First-principles data

Calculations on RbSb$_{2}$ in C2/m (T = 300 K) with r2SCAN+rVV10 yield a κ$_{ph}$ ∥ a of 0.57 W/mK, a b-axis lattice thermal conductivity of 1.4 W/mK and a κ$_{ph}$ ∥ c of 0.61 W/mK.
Calculations on amorphous Ge48Se32Te20 with r2SCAN with HSE06's shift (remark: a learned potential made the glass; this method failed a lab check: Tauc gap, between like materials) yield a theoretical Tauc gap of 0.627 eV.
With r2SCAN with HSE06 band edges, we obtain for thulium at the strontium position in BaSrCu$_{2}$Se$_{2}$F$_{2}$ in P4mm (growth conditions giving the lowest defect formation energy) a defect formation energy at the valence band maximum (q = +1) of 0.72 eV.
Calculations on Fr$_{2}$CoSe$_{2}$ in Ibam with r2SCAN+rVV10 yield a hole eff. mass (c direction) of 3.0 m0, an effective mass of holes in the b direction of 3.5 m0 and a m*$_{h}$,a of 8.2 m0.
Calculations on Ca$_{2}$PtAuP$_{2}$ in P-6m2 with SevenNet-0 (machine-learned potential) yield a lowest zone-center optical phonon frequency (negative if imaginary) of 29.92 cm^-1.
With HSE06+SOC, we obtain for n-type conduction in Ta$_{2}$NbO$_{7}$F in Cmmm a peak thermoelectric power factor per relaxation time at room temperature for a thermopower magnitude of 100 μV/K or more of 11 ×10¹⁰ W/(m K² s).
With DFT-r2SCAN, we obtain for Zr$_{5}$RuSb$_{3}$ in P6$_{3}$/mcm (remark: has imaginary modes; without LO-TO splitting) a highest phonon wavenumber at q = 0 (without LO–TO splitting) of 251 cm^-1.
With DFT-r2SCAN, we obtain for tin at the bismuth position in α-LiBi (site fraction 1/16) (remark: doubtful: the k-mesh, or the interpolation on it, may be too coarse) a unit cell dimension a of 3.339 Å and a unit-cell edge length c of 4.210 Å.
With DFT-HSE06, we obtain for Gd2Ge2O7 in Fd-3m a theoretical energy gap of 4.71 eV.
With DFT-r2SCAN, we obtain for Mo$_{2}$Pd$_{9}$Cu in P4/mmm a density of states at the Fermi level of 0.53 per eV per atom.
With DFT-r2SCAN, we obtain for lead at the germanium position in Na$_{2}$Ga$_{2}$GeS$_{6}$ in Fdd2 (site fraction 1/4) a substitution energy of 1.25 eV.
With r2SCAN+rVV10, we obtain for MgZrN$_{2}$ in R-3m an atomic volume of 11.4 A^3/atom.
Calculations on oxygen at the antimony position in ZnAlSbTe in R3m with r2SCAN+rVV10 with HSE06 band edges yield a zero-phonon line energy E$_{ZPL}$ for capture of a hole by the defect with charge 0 of 1.29 eV, a structural relaxation energy after a defect of charge 0 captures a hole of 0.13 eV, an avg. phonon energy (h⁺ capture at q = 0) of 29 meV, a lower limit on the Huang–Rhys factor for hole capture by a center of charge 0 of 4.5, a classical nonradiative hole-trapping barrier (defect charge 0 before capture) of 2.60 eV and an emission maximum assuming radiative hole capture by a center of charge 0 of 1.16 eV.
With r2SCAN+U, we obtain for Sr$_{4}$TiMo$_{3}$O$_{12}$ in P2/m an electric field gradient V$_{zz}$ at Ti of 3.45 ×10²¹ V/m², a (V$_{xx}$ − V$_{yy}$)/V$_{zz}$ at the Ti site of 0.27, an unsigned quadrupole coupling constant (QCC) of Ti of 20.6 MHz and a highest-frequency Ti NQR line of 4.38 MHz.
Calculations on Sc vacancy in ScNbO4 in Pnc2 (in the growth that favours it most) with r2SCAN with HSE06 band edges yield a defect formation enthalpy with the Fermi energy at midgap of 2.99 eV.
Calculations on the (001) surface of ScCoSi2 in Cmcm (ending in Si over ScCo) with DFT-r2SCAN yield a surface energy γ of 1.73 J/m².
With DFT-r2SCAN, we obtain for CuNiAsS$_{2}$ in Cmc2$_{1}$ an ω$_{p}$ of 1.93 eV, a Fermi-surface rms average of v$_{F}$ of 2.41 ×10⁵ m/s, a ρ$_{0λ}$ product of 34.6 ×10⁻¹⁶ Ω m², a smallest principal plasma frequency of 1.58 eV, a largest principal plasma frequency of 2.25 eV and a product of resistivity and electron mean free path along the most favourable axis of 27.4 ×10⁻¹⁶ Ω m².
Calculations on p-type transport in BaIn$_{2}$P$_{2}$ in P2$_{1}$/m with r2SCAN+SOC (remark: The undoped crystal's own electrons and holes change the coefficient by 10 μV/K or more up to 10¹⁹ per cm³ at 900 K, and the second set's often at heavier doping and lower temperature too. Those values hang on the gap, and on giving electrons and holes the same relaxation time. r2SCAN usually makes a gap too narrow. HSE06 gives these bands a gap of 0.96 eV) yield a peak thermoelectric power factor per relaxation time at room temperature for a thermopower magnitude of 100 μV/K or more of 4.9 ×10¹⁰ W/(m K² s).
With r2SCAN+SOC, we obtain for InSbSe$_{3}$ in Cmc2$_{1}$ (remark: The undoped crystal's own electrons and holes change the coefficient by 10 μV/K or more up to 10¹⁸ per cm³ at 600 K and up to 10¹⁹ at 900 K, and the second set's often at heavier doping and lower temperature too. Those values, of which some even have their sign reversed, hang on the gap, and on giving electrons and holes the same relaxation time. r2SCAN usually makes a gap too narrow. HSE06 gives these bands a gap of 0.58 eV) a ratio of electrical conductivity to relaxation time at room temperature without doping of 0.00056 ×10¹⁸ per Ω m s, a ratio of electrical conductivity to relaxation time at 600 K without doping of 0.078 ×10¹⁸ per Ω m s and a ratio of electrical conductivity to relaxation time at 900 K without doping of 0.56 ×10¹⁸ per Ω m s.
With DFT-r2SCAN, we obtain for Pd2In3 in P-3m1 (+2.4% uniaxial strain along [0001]) a lowest zone-center optical phonon frequency (negative if imaginary) of 90.58 cm^-1.
Calculations on Ce$_{2}$SbO$_{2}$ in I4/mmm with DFT-r2SCAN yield a reflection dip wavelength λ$_{dip}$ of 400 nm and a reflectivity at the dip of 20 %.
Calculations on Ba$_{2}$C in C2/m with DFT-r2SCAN yield a net spin moment of 0.00 Bohr magnetons per atom.
Calculations on LaAu$_{3}$Ga$_{4}$ in P4/mmm with r2SCAN+rVV10 yield a D$_{calc}$ of 10.50 g/cm³, a decomposition energy ΔE$_{d}$ (compound minus competing phases) of 24 meV/atom, a cohesion energy of 4.01 eV/atom and a density of states at the Fermi level of 0.41 per eV per atom.
Calculations on ZnSnGeO5 in C2/c with DFT (LDA) yield a theoretical energy gap of 1.88 eV.